Simulation summary

KSb3O4Cl2 (space group Amm2) by DFT-r2SCAN → unit cell volume 368.6 Å³, number of formula units Z 2
SbNbS<sub>4</sub> (space group I-4) by r²SCAN+D3(BJ) → unit cell volume (Z = 2) 336.8 Å³
CsLiWO<sub>4</sub> (space group F-43m) by rev-vdW-DF2 → unit cell volume (Z = 4) 609.0 Å³
SrCaRu<sub>2</sub>O<sub>6</sub> (space group I-42m) by SevenNet-0 (machine-learned potential) → unit cell volume 243.6 Å³, number of atoms in the cell 20, volume per atom 12.18 Å³
β-tin Si (space group I41/amd) by PET-OMat-S (machine-learned potential) → unit cell volume 61.22 Å³, number of atoms in the cell 4
CdZn<sub>3</sub>Te<sub>4</sub> (space group R3m) by MACE-MPA-0 (machine-learned potential) → unit cell volume (hexagonal axes) 756.2 Å³, number of atoms in the cell 24
CaSc<sub>2</sub>Pd<sub>3</sub> (space group P4/mmm) by DFT-HSE06 → unit cell volume (6 atoms) 116.8 Å³
Be<sub>4</sub>SeO<sub>7</sub> (space group P6<sub>3</sub>mc) by DFT-r2SCAN → unit cell volume (24 atoms) 202.1 Å³, volume per atom 8.420 Å³